First-principles data

When orthorhombic Mg$_{2}$Hf$_{2}$Zn$_{3}$Cd (Fmmm, no. 69) is calculated with r2SCAN meta-GGA, the DOS near E$_{F}$ (about ±0.4 eV) is 0.363 states/eV per atom and the excess enthalpy over a mechanical mixture of P4/mmm MgHfZn$_{2}$ and P4/mmm MgHfCd$_{2}$ is 26.47 meV/atom. When Ta substituting for Nb in Nb2MoNi (P4/mmm) (1 in 16) is calculated with SCAN+rVV10, the DOS near E$_{F}$ (about ±0.4 eV) is 0.798 states/eV per atom. We ran r2SCAN meta-GGA on tetragonal Mg$_{3}$AgCu$_{2}$ (P4/mmm, no. 123) and found that its DOS near E$_{F}$ (about ±0.4 eV) is 0.288 states/eV per atom. We ran r2SCAN meta-GGA on tetragonal Ba$_{2}$AgZn$_{3}$Sn$_{4}$ (P-4m2, no. 115) and found that its DOS near E$_{F}$ (about ±0.4 eV) is 0.315 states/eV per atom. When tetragonal MgScTi$_{4}$Co$_{6}$ (I4/mmm, no. 139) (at 15 GPa) is calculated with r2SCAN meta-GGA, the DOS near E$_{F}$ (about ±0.4 eV) is 0.396 states/eV per atom, the spin polarization near the Fermi level is 70.63 % and the largest local spin magnetic moment μ$_{spin}$ is 1.049 Bohr magnetons. We ran HSE06 hybrid DFT on $\mathrm{Va_{Ir}}^{×}$ (next to 8 Ir and 4 Rh) in tetragonal Ir$_{3}$Rh (P4/mmm, no. 123) (32-atom cell) and found that its DOS near E$_{F}$ (about ±0.4 eV) is 0.749 states/eV per atom. When YbCuPbSe3 (Cmcm) is calculated with r2SCAN meta-GGA (remark: doubtful), the DOS near E$_{F}$ (about ±0.4 eV) is 2.117 states/eV per atom. We ran HSE06 hybrid DFT on a neutral V vacancy in VZn3Ga3 (R-3m) (28-atom cell) and found that its DOS near E$_{F}$ (about ±0.4 eV) is 0.278 states/eV per atom. When tetragonal Sc$_{2}$Rh$_{5}$GaB$_{2}$ (P4/mbm, no. 127) is calculated with r2SCAN meta-GGA, the DOS near E$_{F}$ (about ±0.4 eV) is 0.285 states/eV per atom. When $\mathrm{Nb_{W}}$ in tetragonal K$_{2}$WCl$_{4}$Br$_{2}$ (I4/m, no. 87) (1 in 4) is calculated with SG4 (remark: doubtful: the cells may be in different spin or electronic states, so their differences needn't come from the stated change), the DOS near E$_{F}$ (about ±0.4 eV) is 0.795 states/eV per atom. When $\mathrm{Va_{N}}^{×}$ (next to 3 Hf and 3 Nb) in hexagonal HfNbN$_{2}$ (P-6m2, no. 187) (48-atom cell) is calculated with r2SCAN meta-GGA, the DOS near E$_{F}$ (about ±0.4 eV) is 0.300 states/eV per atom. We ran HSEsol on hexagonal La$_{2}$Pt$_{8}$NiPd (P6/mmm, no. 191) (+1% biaxial strain in the (10-10) plane) and found that its DOS near E$_{F}$ (about ±0.4 eV) is 0.544 states/eV per atom. We ran r2SCAN meta-GGA on Ti2MoWAg6Al6 (Fmmm) and found that its DOS near E$_{F}$ (about ±0.4 eV) is 0.641 states/eV per atom. We ran optB88-vdW on monoclinic Zn$_{2}$Sn$_{2}$Bi$_{3}$As (C2, no. 5) and found that its DOS near E$_{F}$ (about ±0.4 eV) is 0.127 states/eV per atom. When $\mathrm{O_{N}}$ in rhombohedral Nb$_{5}$C$_{4}$N (R-3m, no. 166) (1 in 4) is calculated with r²SCAN+D3(BJ), the DOS near E$_{F}$ (about ±0.4 eV) is 0.363 states/eV per atom. When V substituting for Cr in W3Cr (Fm-3m) (1 in 8) is calculated with r2SCAN meta-GGA, the DOS near E$_{F}$ (about ±0.4 eV) is 0.484 states/eV per atom. When tetragonal Fe$_{8}$Co$_{2}$SnGe (I4/mmm, no. 139) is calculated with HSE06 hybrid DFT, the DOS near E$_{F}$ (about ±0.4 eV) is 0.375 states/eV per atom, the spin polarization near the Fermi level is -31.54 % and the largest local spin magnetic moment μ$_{spin}$ is 3.227 Bohr magnetons. We ran TPSS on tetragonal Sc$_{5}$GaAs$_{6}$ (P4/mmm, no. 123) and found that its DOS near E$_{F}$ (about ±0.4 eV) is 0.238 states/eV per atom. We ran DFT-LDA on hexagonal NbTe$_{2}$ (P6$_{3}$/mmc, no. 194) and found that its DOS near E$_{F}$ (about ±0.4 eV) is 0.676 states/eV per atom. When a neutral Zr-on-Mo antisite in C15 ZrMo2 (Fd-3m) (24-atom cell) is calculated with WC, the DOS near E$_{F}$ (about ±0.4 eV) is 0.713 states/eV per atom. We ran DFT (PBEsol) on $\mathrm{Va_{Sc}}^{×}$ (14-fold site) in cubic Sc$_{4}$O (Pm-3m, no. 221) (35-atom cell) and found that its DOS near E$_{F}$ (about ±0.4 eV) is 1.350 states/eV per atom. We ran HSE06 hybrid DFT on Mg substituting for Zn in UNi4Zn (F-43m) (1 in 4) and found that its DOS near E$_{F}$ (about ±0.4 eV) is 0.693 states/eV per atom. When tetragonal ScRu$_{4}$Sn$_{3}$ (I4/mmm, no. 139) is calculated with HISS (remark: doubtful), the DOS near E$_{F}$ (about ±0.4 eV) is 0.156 states/eV per atom. When $\mathrm{Zn_{Co}}$ in monoclinic Zr$_{3}$Co$_{4}$Ge$_{4}$ (C2/m, no. 12) (1 in 12) is calculated with MS0, the DOS near E$_{F}$ (about ±0.4 eV) is 0.527 states/eV per atom. When orthorhombic In$_{7}$N$_{3}$As$_{3}$Sb (Imm2, no. 44) (-2.4% uniaxial strain along [001]) is calculated with rMS-RPBEl, the DOS near E$_{F}$ (about ±0.4 eV) is 0.135 states/eV per atom. When a neutral Se vacancy (site 2 of 3) in TiSn3S5Se3 (P1) (24-atom cell) is calculated with optB86b-vdW, the DOS near E$_{F}$ (about ±0.4 eV) is 0.217 states/eV per atom. We ran r2SCAN meta-GGA on $\mathrm{Va_{Co}}^{×}$ (next to 10 Co and 2 Ga) in cubic Co$_{7}$Ga (Fm-3m, no. 225) (32-atom cell) and found that its DOS near E$_{F}$ (about ±0.4 eV) is 0.812 states/eV per atom, its spin polarization near the Fermi level is -65.18 %, its total magnetic moment per cell is 46.73 Bohr magnetons and its largest local spin magnetic moment μ$_{spin}$ is 1.988 Bohr magnetons. When YNbSe4 (C2/c) (+2% biaxial strain in the (010) plane) is calculated with DFT (PBEsol), the DOS near E$_{F}$ (about ±0.4 eV) is 0.168 states/eV per atom, the strain energy per atom is 6.827 meV/atom and the half-trace of the in-plane stress tensor (compression negative) is 2.259 GPa. We ran r²SCAN+SOC on $\mathrm{Sn_{Ga}}$ in tetragonal YRhInGa$_{4}$ (P4/mmm, no. 123) (1 in 16) and found that its DOS near E$_{F}$ (about ±0.4 eV) is 0.295 states/eV per atom. We ran DFT (PBEsol) on $\mathrm{Sc_{Ni}}$ in CsCl-type NiAl (1 in 16) and found that its DOS near E$_{F}$ (about ±0.4 eV) is 0.503 states/eV per atom. When $\mathrm{Va_{Rh}}^{×}$ in rhombohedral BaRhCu$_{2}$ (R3m, no. 160) (32-atom cell) is calculated with r2SCAN meta-GGA (remark: doubtful: the average over energy may be far from the value at the Fermi level itself, and can even change the other way), the DOS near E$_{F}$ (about ±0.4 eV) is 0.516 states/eV per atom. We ran N12 on La4NiPt5Mn2Si8 (Fmm2) and found that its DOS near E$_{F}$ (about ±0.4 eV) is 0.579 states/eV per atom, its spin polarization near the Fermi level is -1.42 % and its largest local spin magnetic moment μ$_{spin}$ is 2.761 Bohr magnetons.